Compound  Symmetry  Case  Functional  Remark  Result
tetragonal Rb2Cu2TiS4  #132  substitutional aluminum on the titanium site (AlTi), in the growth that favours it most  r²SCAN with HSE06 band edges  further charges may be stable  formation energy with Fermi level at valence band top (charge 0) 0.76 eV; formation energy with Fermi level at valence band top (charge -1) 1.66 eV
wurtzite MgSe  P63mc  Sc on Mg's site, in the growth that favours it most  r²SCAN+rVV10 with HSE06 band edges  further charges may be stable  formation energy with Fermi level at valence band top (charge +1) -1.71 eV
tetragonal MgIn2SnAs4  #121  magnesium vacancy defect (VMg), in the growth that favours it most  r²SCAN+rVV10 with HSE06 band edges  further charges may be stable  formation energy with Fermi level at valence band top (charge +2) 1.70 eV; formation energy with Fermi level at valence band top (charge +1) 2.16 eV; formation energy with Fermi level at valence band top (charge 0) 2.62 eV; formation energy with Fermi level at valence band top (charge -2) 2.96 eV
monoclinic RbZn(HSeO3)2Cl  #13  native oxygen interstitial (O_{i}), in the growth that favours it most  r²SCAN with HSE06 band edges  -  formation energy with Fermi level at valence band top (charge +1) 1.31 eV; formation energy with Fermi level at valence band top (charge 0) 2.39 eV; formation energy with Fermi level at valence band top (charge -1) 4.36 eV; formation energy with Fermi level at valence band top (charge -2) 7.74 eV